Computed values

Q: What does a learned potential, harmonic, on a structure that the potential relaxed and DFT didn't give for BaMg2P2 (space group I4/mmm, no. 139) (element: Ba)?
A: The ratio of the lowest phonon gap's upper edge to its lower (1 if there is no gap) by a learned potential is 1, the zero-point energy by a learned potential is 39.7 meV per atom, the vibrational entropy at 298 K by a learned potential is 148.5 J/(mol K), the mean frequency of Ba's vibrations by a learned potential is 67 cm⁻¹ and the root-mean-square displacement of Ba along one axis at 298 K by a learned potential is 0.124 Å.

Task: estimate the PET-MAD, harmonic, on a structure that the potential relaxed and DFT didn't result for SrCu4Sn2 (space group I4/mcm) (element: Sn).
Answer: ratio of the lowest phonon gap's upper edge to its lower (1 if there is no gap) by a learned potential 1, zero-point energy by a learned potential 23.4 meV per atom, vibrational entropy at 298 K by a learned potential 279.3 J/(mol K), mean frequency of Sn's vibrations by a learned potential 122 cm⁻¹, mean force constant of Sn by a learned potential 121 N/m and root-mean-square displacement of Sn along one axis at 0 K by a learned potential 0.0382 Å

Q: What does a learned potential, harmonic, on a structure that the potential relaxed and DFT didn't give for Mo3PTe3 (space group P6_3/m, no. 176) (element: Te)?
A: The ratio of the lowest phonon gap's upper edge to its lower (1 if there is no gap) by a learned potential is 1.36, the zero-point energy by a learned potential is 32.9 meV per atom, the vibrational entropy at 298 K by a learned potential is 233.1 J/(mol K), the mean frequency of Te's vibrations by a learned potential is 135 cm⁻¹ and the root-mean-square displacement of Te along one axis at 298 K by a learned potential is 0.078 Å.

Task: estimate the PET-OMAD, harmonic, on a structure that the potential relaxed and DFT didn't result for SrPt3As (space group P4mm, no. 99).
Answer: ratio of the lowest phonon gap's upper edge to its lower (1 if there is no gap) by a learned potential 1.12, zero-point energy by a learned potential 23.2 meV per atom and vibrational entropy at 298 K by a learned potential 206.5 J/(mol K)

Q: What does a learned potential, harmonic, on a structure that the potential relaxed and DFT didn't give for CaCu (space group Pm-3m)?
A: The ratio of the lowest phonon gap's upper edge to its lower (1 if there is no gap) by a learned potential is 1, the zero-point energy by a learned potential is 22.7 meV per atom and the vibrational entropy at 298 K by a learned potential is 82.6 J/(mol K).

Task: estimate the PET-MAD, harmonic, on a structure that the potential relaxed and DFT didn't result for La3Ag3As4 (space group R-3m).
Answer: ratio of the lowest phonon gap's upper edge to its lower (1 if there is no gap) by a learned potential 1, zero-point energy by a learned potential 20.3 meV per atom and vibrational entropy at 298 K by a learned potential 439 J/(mol K)

Task: estimate the PET-MAD, harmonic (on a structure that the potential relaxed and DFT didn't) result for Ba(OH)2·H2O (space group Pm, no. 6).
Answer: ratio of the lowest phonon gap's upper edge to its lower (1 if there is no gap) by a learned potential 1.08, zero-point energy by a learned potential 176.3 meV per atom, vibrational entropy at 298 K by a learned potential 142.4 J/(mol K) and harmonic heat capacity at 298 K by a learned potential 114.4 J/(mol K)

Task: estimate the a learned potential, harmonic, on a structure that the potential relaxed and DFT didn't result for Ga3Al (space group Cm, no. 8).
Answer: ratio of the lowest phonon gap's upper edge to its lower (1 if there is no gap) by a learned potential 1.16, zero-point energy by a learned potential 28.7 meV per atom and vibrational entropy at 298 K by a learned potential 147.6 J/(mol K)